Calculations on CdHgS2 [Pmc21] with PET-OMat-S (machine-learned potential) yield a unit-cell volume (8 atoms) of 212.7 Å³.
Calculations on InCoBaO4 [No. 4] with r2SCAN+U yield a unit-cell volume (56 atoms) of 797.4 Å³.
Calculations on Al2GaN3 [No. 9] with r2SCAN yield a unit-cell volume (Z = 4) of 257.6 Å³ and a volume per atom of 10.73 Å³.
With PBE+D3(BJ), we obtain for SbI3Cl8 [P-1] a unit-cell volume (Z = 1) of 382.7 Å³.
With PBEsol, we obtain for GaAlBi2ScN5 [No. 8] a unit-cell volume (Z = 2) of 292.5 Å³.
With PBE0, we obtain for CsLu7Se11 [Cmce] a unit-cell volume (152 atoms) of 4402 Å³.
With PBEsol, we obtain for InAl2Ni5 [No. 65] a unit-cell volume of 194.8 Å³ and a number of formula units Z of 2.
With LDA, we obtain for antifluorite dirubidium selenide [No. 225] a unit-cell volume of 472.0 Å³, a number of atoms in the cell of 12 and a volume per atom of 39.33 Å³.